DFT results

| compound | space group | case | functional | result |
|---|---|---|---|---|
| PdNi3Fe4 | Pmma, orthorhombic | - | r2SCAN meta-GGA | ΔEf -0.1 eV per atom |
| Ag2SeO4 | I-42m, tetragonal | - | r2SCAN meta-GGA | electron density-of-states effective mass 0.38 m0; effective density of states for electrons at T = 300 K 6e+18 per cm³; energy separation to the next conduction band 4.51 eV; mh 1.1 m0; density of states effective mass of holes 1.3 m0; effective density of states for holes at T = 300 K 3.6e+19 per cm³ |
| ZnSn0.5Ge0.5P2 | I-42d | random alloy | r2SCAN meta-GGA | ΔEf -0.3 eV per atom |
| SnTaTi | I4/mmm, tetragonal | - | r2SCAN meta-GGA | density of states at the Fermi level 0.51 per eV per atom |